According to r2SCAN, K2Na2Sm4Nb2O13 (C2/c) has a shear modulus of 47.1 GPa, a Young's modulus of 121 GPa, a Poisson ratio of 0.28, a density of 5.40 g/cm³, a hydrostatic bulk modulus of 89.9 GPa and a universal anisotropy index of 0.46.

According to r2SCAN + spin-orbit coupling, La6UO12 (No. 148) has a valence spin splitting of 0.00 meV, a valence spin splitting coefficient α of 0.00 eV Å, a conduction spin splitting of 0.00 meV and a conduction spin splitting coefficient α of 0.00 eV Å.

At the r2SCAN+rVV10 level, Ba2AuSb (No. 225) (remark: without LO-TO splitting) shows a top optical phonon of 103 cm⁻¹.

At the HSE06 level, Sc6TeO12 (R-3) shows a calculated least direct gap of 5.40 eV and a calculated band gap with spin-orbit coupling of 5.41 eV.

At the r2SCAN+rVV10 shifted to the HSE06 gap level, C14H16N2O5S (No. 2) shows a refractive index at long wavelengths of 1.76, an electronic permittivity of 3.10, a refractive index at 589 nm of 1.81, a birefringence at long wavelengths of 0.429, a birefringence at 589 nm of 0.492 and a Abbe number of 20.

According to r2SCAN, ScNiIr (No. 74) has an energy of formation of -0.73 eV per atom.

At the r2SCAN level, CsKLi2ZrSe4 (No. 3) (-3% uniaxial strain along [100]) shows a lowest optical phonon at the zone centre (negative if imaginary) of 29.49 cm⁻¹, a mean electronic relative permittivity of 3.818 and a long-wavelength refractive index (mean over directions) of 1.954.

According to r2SCAN+rVV10, P-3m1 CaCd2As2(10-11) on P42/ncm AuI(001) has a work of separation of 0.28 J/m², a shortest distance across of 3.22 Å and an interface dipole of 0.24 eV.